Computed values

According to r2SCAN, tetragonal TaHfGe (space group I4/mmm, #139) has a density of states within about 0.4 eV of the Fermi energy of 0.411 states/eV per atom.
According to r2SCAN, tetragonal InLa2SrN (space group P4/mmm, #123) has a density of states within about 0.2 eV of the Fermi energy of 0.488 states/eV per atom, a direction-averaged Drude plasma frequency of 1.921 eV, an ω_p ∥ c of 1.903 eV, a product of resistivity and electron mean free path, averaged over directions of 40.09 10⁻¹⁶ Ω m², a ρλ perpendicular to the c-axis of 40.62 10⁻¹⁶ Ω m² and a c-axis resistivity–mean free path product of 39.09 10⁻¹⁶ Ω m².
At the r2SCAN level, tetragonal Pt2NiCo (space group P4/mmm, #123) shows a μ_Co of 2.19 μB, a μ_Ni of 0.97 μB and a μ_Pt of 0.39 μB.
At the PBEsol level, Cu substituting for In in wurtzite InAs (space group P63mc) (1 in 18) (remark: doubtful) shows a substitution energy of 1.50 eV.
According to r2SCAN, rhombohedral Fe2Mn7S8 (space group R-3m, #166) has a rigidity modulus of 20 GPa and a Young's modulus of 52 GPa.
According to r2SCAN, monoclinic W2AgGdO8 (space group C2/m, #12) has an E_hull of 0.0 meV/atom, a cohesive energy of the solid of 6.25 eV/atom, a calculated density of 8.12 g cm⁻³ and a DFT+SOC formation energy of -2.439 eV/atom.
At the r2SCAN level, monoclinic VMgBiO5 (space group P21/c, #14) (at 600 K) shows a cubic anharmonicity of the forces at classical thermal amplitudes as a percentage of the harmonic term of 20, a 4ph percentage of the scattering rate of heat-carrying modes of 13 and a 100 × κ_C/(κ_P + κ_C) of 35.
At the r2SCAN level, orthorhombic Ga5Cu2Ca (space group Immm, #71) shows a 3d orbital population per Cu atom (occupied states) of 9.7, a mean energy of the filled copper 3d states measured from the Fermi level of -3.94 eV, a 4s orbital population per Ga atom (occupied states) of 1.2, a mean energy of the filled gallium 4s states measured from the Fermi level of -6.50 eV, a 4p orbital population per Ga atom (occupied states) of 2.3 and a mean energy of the filled gallium 4p states measured from the Fermi level of -3.89 eV.
At the r2SCAN with the coupling to phonons level, rhombohedral Sc4S3 (space group R-3m, #166) (spin-orbit: if heavy) shows an electronic heat capacity coefficient calculated with r2SCAN, after any correction for spin-orbit interaction of 9.68 mJ/(mol K²).
At the r2SCAN level, cubic Cr5MgSe8 (space group F-43m, #216) shows an average volume per atom of 21.6 Å^3/atom.
At the r2SCAN level, monoclinic Ga4Au2Zr3 (space group C2/m, #12) shows a single-crystal elastic constant C11 of 224 GPa, a single-crystal elastic constant C12 of 104 GPa, a single-crystal elastic constant C13 of 72.6 GPa, a single-crystal elastic constant C22 of 231 GPa, a single-crystal elastic constant C23 of 96.9 GPa and a single-crystal elastic constant C33 of 211 GPa.
According to r2SCAN+SOC, tetragonal HgMgSi2As4 (space group I-4, #82) (remark: The undoped crystal's own electrons and holes change the coefficient by 10 μV/K or more up to 10¹⁸ per cm³ at 900 K, and the second set's often at heavier doping and lower temperature too. Those values hang on the gap, and on giving electrons and holes the same relaxation time. r2SCAN usually makes a gap too narrow. HSE06 gives these bands a gap of 1.46 eV) has an intrinsic thermopower at 600 K of -624 μV K⁻¹ and an intrinsic thermopower at 900 K of -447 μV K⁻¹.
At the PET-OMat-S (machine-learned potential) level, monoclinic ZrHfN2 (space group C2/m, #12) shows an average volume per atom of 11.9 Å^3/atom.
According to r2SCAN+rVV10, trigonal Cr2PtTe6 (space group P-31m, #162) has a Bader partial charge averaged over Pt sites of -0.40 e, a Bader partial charge averaged over Cr sites of 0.93 e and a Bader partial charge averaged over Te sites of -0.24 e.
According to r2SCAN+rVV10, rhombohedral CdCl2(0001)/monoclinic Nb2O5(111) has an interfacial work of separation of 0.28 J m⁻², a closest atomic contact across the interface of 2.99 Å and an interface dipole potential of -0.32 eV.
According to r2SCAN+rVV10, LaY2Sb3 (space group P-3m1) has an interband part of Im ε(ω) at a photon energy of 3 eV of 11 and an interband part of Im ε(ω) at a photon energy of 5 eV of 9.5.
According to r2SCAN, FeNi5P (space group P4/mmm) (remark: metallic, and in good metals electrons carry most of the heat) has a ratio of bulk modulus to shear modulus of 2.14, a compressional wave velocity of 6.48 km s⁻¹, a transverse speed of sound of 3.48 km s⁻¹, a mean sound velocity v_m of 3.88 km s⁻¹, a Θ_D of 517 K and a minimum lattice thermal conductivity of 1.5 W/m·K.
At the r2SCAN level, Rh2GaSi (space group P4/mmm) shows a single-crystal elastic constant C11 of 397 GPa, a single-crystal elastic constant C12 of 99.4 GPa, a single-crystal elastic constant C13 of 151 GPa, a single-crystal elastic constant C33 of 287 GPa, a single-crystal elastic constant C44 of 17.3 GPa and a single-crystal elastic constant C66 of 39.2 GPa.
At the r2SCAN level, orthorhombic PtPd4La (space group Cmmm, #65) shows a Fermi-level DOS including spin-orbit effects of 0.76 per eV per atom.
At the TM level, the (100) surface of Cs2SnCl2At2 (space group I4/mmm) (13.9 Å film) shows an E_vac − E_VBM of 4.65 eV.
According to r2SCAN+U, tetragonal RuMnZnO6 (space group P42nm, #102) has a max. atomic-sphere spin moment m_s of 2.57 μB and an energy of the lowest competing magnetic order relative to the lowest altermagnetic order of -19 meV per magnetic atom.
At the r2SCAN level, tetragonal IrSrSiN (space group P4/nmm, #129) shows a resistivity × MFP, worst axis of 217 ×10⁻¹⁶ Ω m².
At the r2SCAN with HSE06 band edges level, a Li_Mg center in triclinic MgGe2O5 (space group P-1, #2) (in the growth that favours it most) (remark: further charges may be stable) shows a formation energy (E_F = E_g/2) of 0.60 eV.
At the r2SCAN level, Ni3Cu4Zn2 (space group C2/m) shows an average interband ε₂ between 800 and 2500 nm of 25.